At the HSE06 hybrid DFT level, N_S in Ga₂Zn₃CdAg₂S₈ in No. 1 (Wyckoff site 1a, x = 0.85, y = 0.82, z = 0.74) shows a transition level above valence band (0/-1) of 0.56 eV and a transition level below conduction band (0/-1) of 2.10 eV.

At the HSE06 hybrid DFT level, Cu₂GeTe₃ in No. 44 ((010)-plane biaxial strain: +1%) shows a computed band gap of 0.00 eV.